## Zr5Te4 (space group I4/m, no. 87), temperature: 300 K
r2SCAN results
remark: metallic, and in good metals electrons carry most of the heat; the lattice part leaves out scattering by electrons, so may be too high
electronic thermal conductivity by Wiedemann Franz at 300 K: 8.9 W/(m K)
lattice thermal conductivity (a): 4.1 W/(m K)
lattice thermal conductivity (b): 4.1 W/(m K)
lattice thermal conductivity (c): 6.8 W/(m K)

## Ru4NiSi5(100) (space group C2/m, no. 12), 5.9 Å thick film
HSE06 results
work function: 4.72 eV